Computed values

Q: What does r2SCAN meta-GGA give for Zn$_{2}$Y$_{3}$ in P4/mbm, #127?
A: The electrons per atom (filled shells, Y 4d) is 2.3, the band centre from the Fermi level (filled shells, Y 4d) is -1.23 eV, the electrons per atom (filled shells, Zn 3d) is 9.9 and the band centre from the Fermi level (filled shells, Zn 3d) is -7.10 eV.

Task: estimate the r2SCAN meta-GGA result for Sc2CoAl4Si2 in I4/mmm.
Answer: electrons per atom (filled shells, Sc 3d) 2.0, band centre from the Fermi level (filled shells, Sc 3d) -2.20 eV, electrons per atom (filled shells, Co 3d) 8.2, band centre from the Fermi level (filled shells, Co 3d) -2.08 eV, electrons per atom (filled shells, Al 3p) 2.2 and band centre from the Fermi level (filled shells, Al 3p) -4.29 eV

Q: What does r2SCAN meta-GGA give for SnAuLa$_{3}$S$_{7}$ in P6$_{3}$, #173?
A: The electrons per atom (filled shells, La 5d) is 1.7, the electrons per atom (filled shells, La 4f) is 0.2, the band centre from the valence band top (filled shells, La 4f) is -1.45 eV, the electrons per atom (filled shells, Au 5d) is 9.6, the band centre from the valence band top (filled shells, Au 5d) is -3.39 eV and the electrons per atom (filled shells, Sn 5s) is 1.2.

Task: estimate the r2SCAN+U result for NpCrYO$_{6}$ in P$\bar{3}$1c, #163.
Answer: electrons per atom (filled shells, Np 5f) 3.5, band centre from the valence band top (filled shells, Np 5f) -2.17 eV, electrons per atom (filled shells, O 2p) 4.7 and band centre from the valence band top (filled shells, O 2p) -3.15 eV

Task: estimate the r2SCAN meta-GGA result for Ba6Pt3Sb in P21/m.
Answer: electrons per atom (filled shells, Ba 5p) 6.0, band centre from the Fermi level (filled shells, Ba 5p) -14.06 eV, electrons per atom (filled shells, Pt 5d) 9.6, band centre from the Fermi level (filled shells, Pt 5d) -2.79 eV, electrons per atom (filled shells, Sb 5s) 1.8 and band centre from the Fermi level (filled shells, Sb 5s) -8.46 eV

Q: What does r2SCAN meta-GGA give for Sn$_{2}$Pd$_{4}$YCa in P$\bar{6}$m2, #187?
A: The electrons per atom (filled shells, Y 4d) is 1.9, the band centre from the Fermi level (filled shells, Y 4d) is -2.61 eV, the electrons per atom (filled shells, Pd 4d) is 9.4, the band centre from the Fermi level (filled shells, Pd 4d) is -3.15 eV, the electrons per atom (filled shells, Sn 5s) is 1.4 and the band centre from the Fermi level (filled shells, Sn 5s) is -7.78 eV.

Q: What does r2SCAN meta-GGA give for VFeCoNi in Pmmm?
A: The electrons per atom (filled shells, Ni 3d) is 8.8 and the band centre from the Fermi level (filled shells, Ni 3d) is -2.40 eV.

Q: What does r2SCAN meta-GGA give for InZnAu$_{2}$ in Pmmn, #59?
A: The electrons per atom (filled shells, Au 5d) is 9.7, the band centre from the Fermi level (filled shells, Au 5d) is -4.95 eV, the electrons per atom (filled shells, Zn 3d) is 10, the band centre from the Fermi level (filled shells, Zn 3d) is -7.56 eV, the electrons per atom (filled shells, In 5s) is 1.5 and the band centre from the Fermi level (filled shells, In 5s) is -5.34 eV.

Task: estimate the r2SCAN meta-GGA result for Sn$_{4}$PtY in Cmcm, #63.
Answer: electrons per atom (filled shells, Y 4d) 2.1, band centre from the Fermi level (filled shells, Y 4d) -2.62 eV, electrons per atom (filled shells, Pt 5d) 9.0, band centre from the Fermi level (filled shells, Pt 5d) -4.01 eV, electrons per atom (filled shells, Sn 5s) 1.5 and band centre from the Fermi level (filled shells, Sn 5s) -7.42 eV

Task: estimate the r2SCAN+rVV10 result for C14H20Cl2N2Na2O7S2 in C2.
Answer: electrons per atom (filled shells, C 2p) 2.9, band centre from the valence band top (filled shells, C 2p) -4.45 eV, electrons per atom (filled shells, O 2p) 4.9, band centre from the valence band top (filled shells, O 2p) -3.67 eV, electrons per atom (filled shells, N 2p) 3.7 and band centre from the valence band top (filled shells, N 2p) -2.79 eV

Q: What does r2SCAN meta-GGA give for Al$_{3}$Dy in R$\bar{3}$m, #166?
A: The electrons per atom (filled shells, Dy 5d) is 2.6, the band centre from the Fermi level (filled shells, Dy 5d) is -2.32 eV, the electrons per atom (filled shells, Al 3p) is 2.0 and the band centre from the Fermi level (filled shells, Al 3p) is -3.23 eV.

Q: What does r2SCAN meta-GGA give for LaTeF in P$\bar{6}$m2, #187?
A: The electrons per atom (filled shells, La 5d) is 1.5, the band centre from the valence band top (filled shells, La 5d) is -3.43 eV, the electrons per atom (filled shells, La 4f) is 0.2, the band centre from the valence band top (filled shells, La 4f) is -2.56 eV, the electrons per atom (filled shells, Te 5s) is 1.7 and the band centre from the valence band top (filled shells, Te 5s) is -10.14 eV.

Task: estimate the r2SCAN+rVV10 result for CsHgAsSe3 in P21/c.
Answer: electrons per atom (filled shells, As 4p) 3.0, electrons per atom (filled shells, Se 4p) 4.7 and band centre from the valence band top (filled shells, Se 4p) -1.98 eV

Task: estimate the r2SCAN meta-GGA result for In$_{4}$Hf$_{2}$Y in I4/mmm, #139.
Answer: electrons per atom (filled shells, Y 4d) 2.0, band centre from the Fermi level (filled shells, Y 4d) -1.78 eV, electrons per atom (filled shells, Hf 5d) 3.1, band centre from the Fermi level (filled shells, Hf 5d) -1.73 eV, electrons per atom (filled shells, In 5s) 1.0 and band centre from the Fermi level (filled shells, In 5s) -6.11 eV

Q: What does r2SCAN meta-GGA give for Mo$_{3}$W$_{2}$Ta$_{3}$ in Pmmm, #47?
A: The electrons per atom (filled shells, Ta 5d) is 3.9, the band centre from the Fermi level (filled shells, Ta 5d) is -2.24 eV, the electrons per atom (filled shells, W 5d) is 5.0, the band centre from the Fermi level (filled shells, W 5d) is -2.24 eV, the electrons per atom (filled shells, Mo 4d) is 5.2 and the band centre from the Fermi level (filled shells, Mo 4d) is -2.29 eV.

Q: What does r2SCAN meta-GGA give for YSc2B6 in P6/mmm?
A: The electrons per atom (filled shells, Y 4d) is 2.1, the band centre from the Fermi level (filled shells, Y 4d) is -3.31 eV, the electrons per atom (filled shells, Sc 3d) is 1.7, the band centre from the Fermi level (filled shells, Sc 3d) is -2.39 eV, the electrons per atom (filled shells, B 2p) is 2.5 and the band centre from the Fermi level (filled shells, B 2p) is -3.39 eV.

Task: estimate the r2SCAN meta-GGA result for Ga$_{6}$Sr$_{5}$O$_{14}$ in P2$_{1}$/c, #14.
Answer: electrons per atom (filled shells, Ga 4s) 0.5, band centre from the valence band top (filled shells, Ga 4s) -4.98 eV, electrons per atom (filled shells, Ga 4p) 0.8, band centre from the valence band top (filled shells, Ga 4p) -2.77 eV, electrons per atom (filled shells, O 2p) 5.1 and band centre from the valence band top (filled shells, O 2p) -1.61 eV

Q: What does r2SCAN+rVV10 give for Fr2Ni3S4 in Fmmm?
A: The electrons per atom (filled shells, Ni 3d) is 8.7, the band centre from the valence band top (filled shells, Ni 3d) is -1.44 eV, the electrons per atom (filled shells, S 3p) is 4.8 and the band centre from the valence band top (filled shells, S 3p) is -3.59 eV.

Task: estimate the r2SCAN meta-GGA result for Au$_{3}$VTi$_{4}$ in P4/mmm, #123.
Answer: electrons per atom (filled shells, Ti 3d) 2.9, band centre from the Fermi level (filled shells, Ti 3d) -1.54 eV, electrons per atom (filled shells, V 3d) 4.0, band centre from the Fermi level (filled shells, V 3d) -1.23 eV, electrons per atom (filled shells, Au 5d) 9.6 and band centre from the Fermi level (filled shells, Au 5d) -5.23 eV

Task: estimate the r2SCAN meta-GGA result for Rh$_{4}$NiLa$_{7}$ in Cm, #8.
Answer: electrons per atom (filled shells, La 5d) 2.1, band centre from the Fermi level (filled shells, La 5d) -2.04 eV, electrons per atom (filled shells, La 4f) 0.2, band centre from the Fermi level (filled shells, La 4f) -1.98 eV, electrons per atom (filled shells, Ni 3d) 8.9 and band centre from the Fermi level (filled shells, Ni 3d) -2.10 eV

Task: estimate the r2SCAN meta-GGA result for Al$_{3}$Rh$_{2}$RuSc$_{3}$ in P$\bar{6}$2m, #189.
Answer: electrons per atom (filled shells, Al 3p) 2.2 and band centre from the Fermi level (filled shells, Al 3p) -2.91 eV

Task: estimate the r2SCAN meta-GGA result for ZnAl6 in Cmcm.
Answer: electrons per atom (filled shells, Zn 3d) 9.9, band centre from the Fermi level (filled shells, Zn 3d) -8.37 eV, electrons per atom (filled shells, Al 3p) 2.2 and band centre from the Fermi level (filled shells, Al 3p) -4.42 eV

Task: estimate the r2SCAN+rVV10 result for InPbSeI in R3m, #160.
Answer: electrons per atom (filled shells, Pb 6s) 2.0, band centre from the valence band top (filled shells, Pb 6s) -8.15 eV, electrons per atom (filled shells, Pb 6p) 1.6, electrons per atom (filled shells, In 5s) 1.9, band centre from the valence band top (filled shells, In 5s) -3.80 eV and electrons per atom (filled shells, In 5p) 1.0

Q: What does r2SCAN+rVV10 give for Ga$_{2}$MgI$_{8}$ in C2/m, #12?
A: The electrons per atom (filled shells, Ga 4s) is 1.1, the band centre from the valence band top (filled shells, Ga 4s) is -6.93 eV, the electrons per atom (filled shells, Ga 4p) is 1.8, the electrons per atom (filled shells, I 5p) is 5.3 and the band centre from the valence band top (filled shells, I 5p) is -1.53 eV.

Task: estimate the r2SCAN+U+rVV10 result for WO$_{3}$N$_{2}$H$_{4}$ in P3$_{2}$21, #154.
Answer: electrons per atom (filled shells, W 5d) 3.1, band centre from the valence band top (filled shells, W 5d) -3.77 eV, electrons per atom (filled shells, O 2p) 4.8, band centre from the valence band top (filled shells, O 2p) -2.35 eV, electrons per atom (filled shells, N 2p) 3.8 and band centre from the valence band top (filled shells, N 2p) -5.09 eV

Task: estimate the r2SCAN meta-GGA result for YAgS$_{2}$O$_{8}$ in P2$_{1}$/m, #11.
Answer: electrons per atom (filled shells, O 2p) 4.9 and band centre from the valence band top (filled shells, O 2p) -4.52 eV

Q: What does r2SCAN meta-GGA give for Ga$_{3}$GdCaO$_{7}$ in Cmm2, #35?
A: The electrons per atom (filled shells, Ga 4p) is 0.8, the band centre from the valence band top (filled shells, Ga 4p) is -2.91 eV, the electrons per atom (filled shells, O 2p) is 5.0 and the band centre from the valence band top (filled shells, O 2p) is -1.74 eV.

Q: What does r2SCAN meta-GGA give for PaCs$_{5}$F$_{9}$ in Cmc2$_{1}$, #36?
A: The electrons per atom (filled shells, Cs 5p) is 5.9, the band centre from the valence band top (filled shells, Cs 5p) is -10.03 eV, the electrons per atom (filled shells, Pa 6d) is 1.2, the band centre from the valence band top (filled shells, Pa 6d) is -7.07 eV, the electrons per atom (filled shells, Pa 5f) is 1.6 and the band centre from the valence band top (filled shells, Pa 5f) is -2.43 eV.

Q: What does r2SCAN meta-GGA give for MoSr$_{2}$O$_{5}$ in C2/m, #12?
A: The electrons per atom (filled shells, Mo 4d) is 3.4, the band centre from the valence band top (filled shells, Mo 4d) is -5.30 eV, the electrons per atom (filled shells, O 2p) is 5.0 and the band centre from the valence band top (filled shells, O 2p) is -3.01 eV.

Task: estimate the r2SCAN meta-GGA result for ZnCu$_{2}$Pd$_{3}$ in P4/mmm, #123.
Answer: electrons per atom (filled shells, Pd 4d) 9.5, band centre from the Fermi level (filled shells, Pd 4d) -2.84 eV, electrons per atom (filled shells, Cu 3d) 9.8, band centre from the Fermi level (filled shells, Cu 3d) -2.08 eV, electrons per atom (filled shells, Zn 3d) 10 and band centre from the Fermi level (filled shells, Zn 3d) -7.26 eV

Task: estimate the r2SCAN+rVV10 result for GaC$_{4}$N$_{2}$H$_{4}$Cl$_{3}$ in C2/c, #15.
Answer: electrons per atom (filled shells, N 2p) 3.5, band centre from the valence band top (filled shells, N 2p) -4.39 eV, electrons per atom (filled shells, H 1s) 0.7, band centre from the valence band top (filled shells, H 1s) -5.40 eV, electrons per atom (filled shells, Cl 3p) 5.5 and band centre from the valence band top (filled shells, Cl 3p) -0.94 eV

Task: estimate the r2SCAN meta-GGA result for RbInZrF6 in P-31c.
Answer: electrons per atom (filled shells, Rb 4p) 6.0, band centre from the valence band top (filled shells, Rb 4p) -9.46 eV, electrons per atom (filled shells, In 5s) 1.8, band centre from the valence band top (filled shells, In 5s) -1.34 eV, electrons per atom (filled shells, In 5p) 0.4 and band centre from the valence band top (filled shells, In 5p) -4.22 eV